[SevenNet-l3i5 (machine-learned potential)] In4AlN2P3 (R3m) (remark: without LO-TO splitting): top optical phonon = 633 cm⁻¹